DFT results

* SiCoGe (#62), +2% uniaxial strain along [010]: r²SCAN first-shell Co bond distance (max.) 2.538 angstrom, mean transverse normal strain -0.587 %